DFT results

CuGePS (Pca21), (010) surface, slab: large
functional: the study of adsorption in HSE06 (starting from r²SCAN's structures)
remark: at this coverage
adsorption energy of H by HSE06: 0.99 eV